Within r2SCAN+rVV10, O$_{7}$RuSi$_{2}$ (P1) is found to have a volume of the unit cell (80 atoms) of 1022 Å³.

AlGa$_{2}$N$_{4}$Sc (P3m1) was studied in r2SCAN meta-GGA, where its unit cell volume (8 atoms) equals 95.35 Å³.

LuYO3 (P3m1) was studied in GGA-PBEsol, where its cell volume V equals 64.72 Å³ and its number of formula units Z equals 1.

RuNi2Ga (P4/mmm) was studied in GGA-PBEsol, where its unit cell volume equals 47.80 Å³ and its number of atoms in the cell equals 4.

cotunnite-type magnesium dihydride was studied in PET-OMat-S (machine-learned potential), where its cell volume (Z = 4) equals 99.58 Å³ and its volume per atom equals 8.298 Å³.

Within PET-OMat-S (machine-learned potential), BaCu3O4 (Cmmm) is found to have a cell volume V (16 atoms) of 248.6 Å³.

TiRh3Zn2 (P4/nmm) was studied in r2SCAN meta-GGA, where its volume of the conventional unit cell (12 atoms) equals 163.6 Å³.

Eu2GaO4 (I4/mmm) was studied in r2SCAN+rVV10, where its unit cell volume (Z = 2) equals 176.4 Å³ and its volume per atom equals 12.60 Å³.

Cd5SeTe4 (Cm) was studied in PBE+D4, where its volume of the unit cell (20 atoms) equals 673.9 Å³ and its volume per atom equals 33.70 Å³.

Within r2SCAN meta-GGA, Ga$_{3}$Mg$_{2}$Mn (R-3m) is found to have a unit cell volume (hexagonal axes) of 304.6 Å³, a number of atoms in the cell of 18 and a volume per atom of 16.92 Å³.

perfluoronaphthalene (C$_{10}$F$_{8}$) was studied in r2SCAN+D4, where its cell volume V (Z = 2) equals 432.2 Å³.

Within r2SCAN+rVV10, Br$_{2}$O$_{8}$Os$_{3}$ (I4/mmm) is found to have a cell volume (Z = 2) of 413.7 Å³ and a volume per atom of 15.91 Å³.

Within HSE06 hybrid DFT, Ge$_{7}$O$_{27}$Si$_{5}$Sr$_{3}$ (P1) is found to have a volume of the conventional unit cell of 512.0 Å³ and a number of atoms in the cell of 42.

Al$_{2}$GaLi$_{3}$S$_{6}$ (Cm) was studied in r2SCAN meta-GGA, where its unit-cell volume equals 421.4 Å³ and its number of atoms in the cell equals 24.

Within MACE-MPA-0 (machine-learned potential), NaInI4 (I-4) is found to have a unit cell volume (Z = 2) of 633.0 Å³ and a volume per atom of 52.75 Å³.

Within r2SCAN meta-GGA, Na$_{2}$S$_{6}$Sn$_{2}$Zn (Fdd2) is found to have a unit cell volume (88 atoms) of 2274 Å³.